Computed values

Task: estimate the HSE06 result for Sr₄BiTe₂Br (space group I4/mmm, #139).
Answer: conventional cell volume (16 atoms) 600.2 Å³

Task: estimate the r²SCAN result for Zn4N2BrI (space group R-3m).
Answer: conventional cell volume (hexagonal axes) 374.4 Å³ and number of formula units Z 3

Task: estimate the r²SCAN result for CaRuP (space group P4/nmm, #129).
Answer: volume of the conventional unit cell (6 atoms) 111.4 Å³

Task: estimate the rVV10 result for Sr₃PbO₄ (space group Amm2, #38).
Answer: cell volume (Z = 2) 283.8 Å³ and volume per atom 17.74 Å³

Q: What does r2SCAN+D4 give for La₃PSeS (space group C2, #5)?
A: The cell volume (Z = 2) is 324.6 Å³.

Task: estimate the r2SCAN+D4 result for La₂ThO₄I₂ (space group I4/mmm, #139).
Answer: unit cell volume 404.8 Å³, number of atoms in the cell 18 and volume per atom 22.49 Å³

Q: What does SevenNet-l3i5 (machine-learned potential) give for GaCdBi2 (space group Fm-3m)?
A: The unit cell volume (Z = 4) is 431.8 Å³.

Q: What does PET-OMat-S (machine-learned potential) give for Ga₃PAs₂ (space group P3m1, #156)?
A: The volume of the conventional unit cell is 136.8 Å³ and the number of formula units Z is 1.

Q: What does SevenNet-0 (machine-learned potential) give for vanadium dioxide (space group I4/mmm, #139)?
A: The cell volume (24 atoms) is 595.9 Å³.

Task: estimate the r2SCAN+U result for Sr₃Fe₂RuO₉ (space group P3̄m1, #164).
Answer: unit-cell volume (15 atoms) 178.2 Å³

Q: What does PBEsol give for Ga₄NAs₂P (space group R3m, #160)?
A: The volume of the unit cell (hexagonal axes) is 458.2 Å³ and the number of atoms in the cell is 24.

Q: What does PET-OMat-S (machine-learned potential) give for PdHfO₃ (space group R3̄, #148)?
A: The unit cell volume (hexagonal axes) is 384.8 Å³ and the number of formula units Z is 6.